Computed values

PET-OMat-S (machine-learned potential) run on Cu₅AgP (copper silver phosphide) [P4/mmm], under +6.75% shear between [110] and [001] finished: total energy per atom referenced to zero strain = 6.080 meV/atom, tangential stress = 2.150 GPa
r2SCAN meta-GGA run on Ba2Ca [Pnma] finished: net magnetization = 0.00 μB/atom
HSE06 hybrid DFT run on Ca₆Pb₂NF [Fm3̄m] finished: calculated minimum direct band gap = 0.64 eV, calculated E_g^SOC = 0.28 eV, calculated lowest direct energy gap with spin–orbit effects = 0.28 eV
evGW@r2SCAN run on SrAgBiSe3 [P21/m] finished: calculated largest gap near E_F = 1.716 eV, calculated highest occupied to lowest unoccupied eigenvalue gap = 1.716 eV